Computed values

## O5 Sn1 Zn3 (Pmn2<sub>1</sub>, #31)
r2SCAN+rVV10 results
cell volume V (18 atoms): 209.3 Å³

## LaPt3B (P6/mmm)
PBE results
cell volume V: 179.2 Å³
number of formula units Z: 2
volume per atom: 17.92 Å³

## La2 O6 W1 (P2<sub>1</sub>2<sub>1</sub>2<sub>1</sub>, #19)
r2SCAN results
cell volume V: 553.3 Å³
number of formula units Z: 4
volume per atom: 15.37 Å³

## Be1 Co3 Ge3 Ni2 (P6<sub>3</sub>/mmc, #194)
r2SCAN results
cell volume V (18 atoms): 206.1 Å³

## UNiGa5 (P4/mmm)
HSE06 results
remark: not the ground state; doubtful: the cells may be in different spin or electronic states, so their differences needn't come from the stated change
cell volume V (Z = 1): 121.8 Å³
volume per atom: 17.39 Å³

## As1 B1 Ga3 N3 (P3m1, #156)
MACE-MPA-0 (machine-learned potential) results
cell volume V (8 atoms): 98.92 Å³
volume per atom: 12.36 Å³

## RbK2TaSe4 (I-42m)
AM05 results
cell volume V (Z = 2): 602.9 Å³

## MoSSe (P-6m2)
PET-OMAD-S+D3(BJ) (machine-learned potential) results
cell volume V: 104.5 Å³
number of formula units Z: 2

## Al2 Co2 Fe1 Ir1 Ti2 (P-4m2, #115)
r2SCAN results
cell volume V: 102.4 Å³
number of atoms in the cell: 8

## Ta3Rh5B2 (P4/mbm)
PBE results
cell volume V: 272.2 Å³
number of formula units Z: 2

## rock salt tantalum carbide
LDA results
cell volume V (8 atoms): 86.62 Å³

## Al1 Ga1 P2 (P3m1, #156)
RPBE results
cell volume V: 85.30 Å³
number of formula units Z: 1

## Ir2 La1 (Fd-3m, #227)
LDA results
cell volume V (24 atoms): 437.3 Å³

## Ca1 Pd1 Sn1 (P4/nmm, #129)
SevenNet-l3i5 (machine-learned potential) results
cell volume V (6 atoms): 150.0 Å³

## B2 Cu1 La1 Ru1 (I-4m2, #119)
r2SCAN+rVV10 results
cell volume V (10 atoms): 145.5 Å³

## Fe1 Si3 (Fm-3m, #225)
PBE results
cell volume V (Z = 4): 199.7 Å³

## Al1 Ga3 N4 (Pmm2, #25)
PBE+D3(BJ) results
cell volume V: 100.8 Å³
number of atoms in the cell: 8
volume per atom: 12.60 Å³

## Cl1 Ge2 N1 (Pmn2<sub>1</sub>, #31)
LDA results
cell volume V (Z = 2): 131.1 Å³

## ThZr5Ni2 (Amm2)
PBEsol results
cell volume V: 323.4 Å³
number of atoms in the cell: 16

## C3 Ge3 Pb2 (P3m1, #156)
PBEsol results
cell volume V: 135.4 Å³
number of atoms in the cell: 8

## K4CdV5O15Cl (P4)
r2SCAN results
cell volume V: 441.0 Å³
number of formula units Z: 1

## KRhSe2 (P-3m1)
r2SCAN+rVV10 results
cell volume V: 90.87 Å³
number of formula units Z: 1

## Au3 Pd1 (I4/mmm, #139)
r2SCAN results
cell volume V: 134.6 Å³
number of formula units Z: 2

## K2MnNiO3 (P212121)
PBE+U results
cell volume V: 452.5 Å³
number of formula units Z: 4